Computed values

intermetallic Gd3Mg2Au3Al (Amm2) was studied in r²SCAN, where its formation energy relative to the convex hull equals 0.0 meV/atom, its cohesive energy equals 4.00 eV atom⁻¹, its DOS at the Fermi level equals 0.63 per eV per atom, its Sommerfeld parameter γ from the bare DOS at EF equals 13.32 mJ/(mol K²), its crystal density equals 9.35 g/cc and its formation energy per atom including spin-orbit coupling equals -0.770 eV atom⁻¹.